Simulation summary

When monoclinic SnLuF7 (P2_1/c) is calculated with DFT-r2SCAN, the r2SCAN high-frequency relative permittivity is 2.23.

When rhombohedral Rb2GeTe3O12 (R-3m) is calculated with DFT-r2SCAN, the r2SCAN high-frequency relative permittivity is 3.54.

When xenotime YPO4 is calculated with DFT-r2SCAN, the r2SCAN high-frequency relative permittivity is 3.12.

We ran DFT-r2SCAN on tetragonal GaMg2CuS4 (I-42m) and found that its r2SCAN high-frequency relative permittivity is 5.23.